Calculated properties

We ran DFT (r2SCAN) on Sc6SbSe3 in P21/m and found that its plasma frequency is 1.64 eV, its rms Fermi velocity is 1.96 ×10⁵ m/s, its resistivity times mean free path is 38.9 ×10⁻¹⁶ Ω m², its lowest plasma frequency is 1.33 eV, its highest plasma frequency is 2.04 eV and its resistivity times mean free path along best axis is 27.5 ×10⁻¹⁶ Ω m².
When Sr2MgNiSn6 in P-3m1 is calculated with DFT (r2SCAN), the quadrupole coupling size (Mg) is 0.252 MHz, the highest NQR line (Mg) is 0.075 MHz, the field gradient Vzz (Ni) is -1.10 ×10²¹ V/m², the field gradient's asymmetry (Ni) is 0.00, the quadrupole coupling size (Ni) is 4.32 MHz and the highest NQR line (Ni) is 2.16 MHz.
When the (001) surface of W5Re2O22 in P-1 is calculated with r2SCAN+U+rVV10, the surface semilocal electron affinity is 7.07 eV and the surface semilocal ionisation energy is 8.96 eV.
When SrAuAl intermetallic in P213, #198 is calculated with DFT (r2SCAN), the shear modulus is 17.3 GPa, the Young's modulus is 47.0 GPa, the Poisson ratio is 0.36, the density is 6.50 g/cm³, the hydrostatic bulk modulus is 55.2 GPa and the universal anisotropy index is 0.61.
We ran DFT (r2SCAN) on V7Au intermetallic in Pm-3, #200 and found that its volume is 13.8 Å³/atom.
We ran DFT (r2SCAN) on LaCu2AlSi in P4/nmm and found that its states at the Fermi level per eV per atom of its element (La 5d) is 0.72, its states at the Fermi level per eV per atom of its element (La 4f) is 0.075, its states at the Fermi level per eV per atom of its element (Cu 3d) is 0.13, its states at the Fermi level per eV per atom of its element (Al 3p) is 0.40 and its states at the Fermi level per eV per atom of its element (Si 3p) is 0.38.
When Ti4Pt2Cu3 intermetallic in P-3m1, #164 is calculated with DFT (r2SCAN), the mean Bader charge (Ti) is 1.38 e, the mean Bader charge (Pt) is -1.98 e and the mean Bader charge (Cu) is -0.52 e.
We ran MACE-MPA-0 (machine-learned potential) on MnFeAl2 intermetallic in P4/mmm, #123 (remark: without LO-TO splitting) and found that its highest zone-center phonon frequency is 314 cm-1.